According to r²SCAN+rVV10, K2PdSb2 in Cmcm, no. 63 has an electron effective mass along a of 0.22 m0, a conduction-band effective mass along c of 1.7 m0 and an electron m* (∥ b) of 3.8 m0. According to r2SCAN, PdSb2O6 in P-31m, no. 162 has an in-plane (ab) electron effective mass of 2.7 m0 and a conduction-band effective mass along c of 2.8 m0. At the r²SCAN+U+rVV10 level, FrTiBr3 in C2/m, no. 12 shows an electron effective mass in a direction tilted 2 degrees from the c axis of 14 m0 and a CB effective mass me* at 2° from the a* direction of 37 m0. At the r²SCAN+U level, FrCoF6 in P-1 shows an effective mass of electrons at an angle of 10° to [111] of 14 m0. According to r2SCAN, Sm4Ge3S12 in R3c, no. 161 has an in-plane (ab) electron effective mass of 4.4 m0 and a conduction-band effective mass along c of 2.2 m0. At the r²SCAN+rVV10 level, RbCeTeSe in R3m, no. 160 shows an in-plane (ab) electron effective mass of 13 m0. At the r2SCAN level, Ta2FePdSn2 in I-42d, no. 122 shows an in-plane (ab) electron effective mass of 0.92 m0 and a conduction-band effective mass along c of 1.2 m0. At the r2SCAN level, AgVAsO6 in C2/c shows an electron m* (∥ b) of 1.3 m0, an effective mass of electrons at an angle of 23° to [101] of 1.5 m0 and an effective mass of electrons at an angle of 14° to [10−1] of 5.1 m0.